Task: estimate the rigid-ion Morse (force field) result for α-lithia.
Answer: unit cell volume (12 atoms) 98.83 Å³

Task: estimate the DFT-r2SCAN result for CoPtSi in Pnma.
Answer: unit cell volume 149.5 Å³, number of formula units Z 4 and volume per atom 12.46 Å³

Task: estimate the DFT-r2SCAN result for Zr12PdZn3 in P4/mmm.
Answer: unit cell volume (16 atoms) 327.2 Å³

Q: What does DFT (LDA) give for Mg5S3Se2 in R3m?
A: The unit cell volume (hexagonal axes) is 713.3 Å³ and the number of formula units Z is 3.

Q: What does PET-OMat-S (machine-learned potential) give for manganese diselenide (MnSe2) in Pa-3 (remark: not the ground state)?
A: The unit cell volume (12 atoms) is 196.9 Å³.

Task: estimate the MACE-MPA-0 (machine-learned potential) result for InGa2Al3N6 in Cm.
Answer: unit cell volume (24 atoms) 282.0 Å³

Q: What does r2SCAN+rVV10 give for Y3Te4 in C2/m?
A: The unit cell volume (Z = 8) is 1822 Å³.

Q: What does PET-OMat-S (machine-learned potential) give for NaK2I3 in P-3m1?
A: The unit cell volume is 253.7 Å³ and the number of formula units Z is 1.